Calculated properties

* TaNi3Zn2 (P4/mmm): r²SCAN field gradient Vzz (Ta) -4.36 ×10²¹ V/m², field gradient's asymmetry (Ta) 0.00, quadrupole coupling size (Ta) 334 MHz, highest NQR line (Ta) 71.7 MHz, field gradient Vzz (Zn) -0.09 ×10²¹ V/m², field gradient's asymmetry (Zn) 0.00
* As2 Fe1 Hf3 Sc3 (P-62m): r²SCAN density 8.21 g/cm³
* Pd3 Pt2 Sr1 (P6/mmm): r²SCAN (remark: metallic, and in good metals electrons carry most of the heat) bulk over shear modulus 2.49, longitudinal sound speed 4.23 km/s, transverse sound speed 2.16 km/s, mean sound speed 2.42 km/s, Debye temperature 272 K, minimum lattice thermal conductivity 0.68 W/(m K)
* Cu2 Hg1 S1 Sn1 Te3 (Cm), at 300 kelvin: r2SCAN+rVV10 lattice thermal conductivity (a) 2.1 W/(m K), lattice thermal conductivity (b) 2.0 W/(m K), lattice thermal conductivity (c) 1.6 W/(m K)
* Nb1 Rh1 Ru1 Ta1 (I-4m2): r²SCAN interband ε2 (0.5 eV) 46, interband ε2 (0.75 eV) 18, interband ε2 (1 eV) 12, interband ε2 (1.25 eV) 13, interband ε2 (1.5 eV) 17, interband ε2 (2 eV) 32
* Al1 Mn4 Nb1 (F-43m): r²SCAN log moment slope with log volume 2.44, hydrostatic bulk modulus 113 GPa
* Ag2 Au2 Ti7 Zr1 (I4mm), biaxial ε_∥ = +2.25%, (001) plane: GGA-PBEsol calculated band gap 0.00 eV
* NiSnF4 (C2): r2SCAN+U+rVV10 formation energy -2.31 eV/atom